First-principles data

We ran r²SCAN+rVV10 on BiSbTeSe2 (R3m) and found that its unit cell volume (hexagonal axes, Z = 3) is 449.7 Å³ and its volume per atom is 29.98 Å³.

When Mg3ZnSe4 (Cmmm) is calculated with DFT (PBEsol), the cell volume (16 atoms) is 315.9 Å³.

We ran r²SCAN+rVV10 on C11H21AlO6 (P-1) and found that its cell volume V (Z = 2) is 709.0 Å³.

We ran DFT (r2SCAN) on Ga6N5As (P31m) and found that its unit-cell volume (12 atoms) is 154.3 Å³.

We ran DFT (r2SCAN) on Zn3Si8N10 (P21/m) and found that its unit cell volume is 538.4 Å³ and its number of atoms in the cell is 42.

When the Ba-Pt-In-Sn compound Ba2Pt4InSn (P-3m1) is calculated with DFT (r2SCAN), the unit-cell volume (Z = 1) is 207.3 Å³.

When the hafnium tantalum vanadium germanide HfTaV2Ge2 (P4mm) is calculated with hybrid DFT (HSE06), the cell volume (6 atoms) is 93.98 Å³ and the volume per atom is 15.66 Å³.

When MgZnSc4Se8 (F-43m) is calculated with DFT (PBEsol), the unit cell volume is 1332 Å³ and the number of formula units Z is 4.

We ran PET-OMat-S (machine-learned potential) on matlockite (PbFCl) and found that its unit-cell volume (6 atoms) is 126.7 Å³.

When Cs2S (P-3m1) is calculated with HSE06+D3, the volume of the conventional unit cell is 127.4 Å³ and the number of formula units Z is 1.

We ran DFT (r2SCAN) on HfPdNiAl (P63mc) and found that its unit-cell volume is 124.4 Å³ and its number of atoms in the cell is 8.

We ran r²SCAN+rVV10 on Li2BaCaBi2 (P-3m1) and found that its cell volume V (6 atoms) is 173.9 Å³.

When the barium lanthanum tantalum oxide Ba2LaTaO6 (C2/m) is calculated with DFT (PBEsol), the volume of the unit cell (Z = 2) is 317.0 Å³.

When the rubidium gold oxide RbAuO2 (Cmcm) is calculated with PET-OMat-S (machine-learned potential), the cell volume is 366.6 Å³ and the number of formula units Z is 4.

We ran DFT (PBE) on the beryllium aluminum gallium oxide Be2Al3GaO8 (Pm) and found that its cell volume V is 151.8 Å³ and its number of formula units Z is 1.

When the mercury magnesium telluride HgMg4Te5 (I-4) is calculated with DFT (PBEsol), the unit cell volume is 672.4 Å³ and the number of formula units Z is 2.

We ran MACE-MPA-0+D3(BJ) (machine-learned potential) on the bismuth gallium nitride BiGa2N3 (P3m1) and found that its volume of the unit cell (12 atoms) is 166.0 Å³ and its volume per atom is 13.83 Å³.

We ran HISS on the potassium iridium telluride KIrTe2 (P-3m1) and found that its unit cell volume is 111.6 Å³, its number of formula units Z is 1 and its volume per atom is 27.90 Å³.

We ran DFT (r2SCAN) on vacancy-ordered double perovskite cesium hexabromoplatinate and found that its unit cell volume is 1261 Å³ and its number of formula units Z is 4.

We ran DFT (r2SCAN) on the silver calcium yttrium sulfide AgCa2YS4 (P2/m) and found that its unit cell volume (Z = 1) is 178.1 Å³.

When Pb2ZrSnO6 (Amm2) is calculated with MACE-MPA-0 (machine-learned potential), the volume of the conventional unit cell is 294.9 Å³ and the number of formula units Z is 2.

We ran r²SCAN+D3(BJ)-ATM on C4H12Br6O4Ta2 (P-1) and found that its cell volume (Z = 1) is 415.5 Å³ and its volume per atom is 14.84 Å³.

We ran r²SCANh on CaVSi2O6 (C2/c) and found that its unit cell volume (40 atoms) is 448.8 Å³.

We ran r²SCAN+rVV10 on TlSn2Cl5 (I4/mcm) and found that its volume of the conventional unit cell is 868.5 Å³ and its number of atoms in the cell is 32.

When defect chalcopyrite mercury gallium telluride (I-4) is calculated with HSEsol, the cell volume (Z = 2) is 438.1 Å³.

We ran DFT (r2SCAN) on CaNbO2N (calcium niobium oxynitride) (Pmc21) and found that its unit cell volume (20 atoms) is 247.6 Å³ and its volume per atom is 12.38 Å³.

When the barium bismuth tantalum oxide Ba2BiTaO6 (R-3) is calculated with MACE-MPA-0 (machine-learned potential), the unit cell volume (hexagonal axes, Z = 3) is 489.8 Å³.

When YAgSSe (Cmm2) is calculated with PET-MAD-S 1.6 (machine-learned potential), the conventional cell volume (Z = 4) is 370.9 Å³ and the volume per atom is 23.18 Å³.

When the osmium ruthenium boride OsRuB4 (Pmm2) is calculated with PET-OMat-S (machine-learned potential), the unit cell volume is 54.91 Å³ and the number of atoms in the cell is 6.

We ran r²SCAN+U on the barium iron ruthenium oxide BaFeRuO6 (P312) and found that its unit cell volume is 131.4 Å³ and its number of formula units Z is 1.

We ran PET-OMAD-S (machine-learned potential) on Na2HI (P4/mmm) and found that its unit cell volume (Z = 1) is 107.9 Å³.

When the barium magnesium oxide BaMg3O4 (Pm-3m) is calculated with DFT (PBEsol), the volume of the conventional unit cell is 107.4 Å³, the number of formula units Z is 1 and the volume per atom is 13.43 Å³.